We ran mBEEF on tetragonal Hf₂Si (#140) and found that its DOS within ~0.4 eV of E_F is 0.424 states/eV per atom. When tetragonal ZnCuO₂ (#123) is calculated with PBEsol, the DOS within ~0.4 eV of E_F is 0.367 states/eV per atom, the G_VRH is 56.64 GPa, the modulus of elasticity (Hill average) is 155.0 GPa, the formation energy referenced to the Fm3̄m phases of ZnO and CuO is 1.706 meV atom⁻¹, the Poisson's ratio (Hill) is 0.368 and the v_L (polycrystal) is 6.193 km/s. We ran LDA on Ba2Ta15O32 (R-3) and found that its DOS within ~0.4 eV of E_F is 0.178 states/eV per atom. When neutral interstitial lanthanum in tetragonal La₂RhBi₄ (#115) (28-atom cell) is calculated with r²SCAN+D3(BJ), the DOS within ~0.4 eV of E_F is 0.539 states/eV per atom. We ran r²SCAN+SOC on monoclinic Y₅HfP₆ (#12) and found that its DOS within ~0.4 eV of E_F is 0.171 states/eV per atom. When rhombohedral Au₄AgZn₂Al (#166) is calculated with r²SCAN+SOC, the DOS within ~0.4 eV of E_F is 0.253 states/eV per atom. We ran optB88-vdW on vanadium on the tungsten site (next to 2 S and 4 Se) in monoclinic TaW₃S₅Se₃ (#6) (1 in 6) and found that its DOS within ~0.4 eV of E_F is 0.304 states/eV per atom. When neutral gallium on the arsenic site (next to 4 Ga) in monoclinic Ga₄Al₄N₅As₃ (#8) (32-atom cell) is calculated with TM, the DOS within ~0.4 eV of E_F is 0.105 states/eV per atom. We ran optPBE-vdW on gallium on the aluminum site in tetragonal TaCu₂Al (#99) (1 in 8) and found that its DOS within ~0.4 eV of E_F is 0.387 states/eV per atom. We ran HSE06 on tetragonal Ti₄WIn₃ (#123) and found that its DOS within ~0.4 eV of E_F is 0.520 states/eV per atom. When tetragonal LaMn₂GeSi (#107) (spins alternating (100) planes) is calculated with PBEsol, the DOS within ~0.4 eV of E_F is 0.798 states/eV per atom, the largest local magnetic moment (spin contribution) is 2.623 Bohr magnetons and the E − E_FM (FM-initialized reference) is 49.91 meV per Mn atom. We ran PBEsol on mercury on the gold site (next to 2 Au and 4 Pt) in orthorhombic Ba₂Pt₅Au₅ (#47) (10% Hg) and found that its DOS within ~0.4 eV of E_F is 0.450 states/eV per atom.